[PET-MAD-S 1.6 (machine-learned potential)] rhombohedral AlBSb2 [R3m, no. 160]: unit-cell volume (hexagonal axes, Z = 3) = 283.3 Å³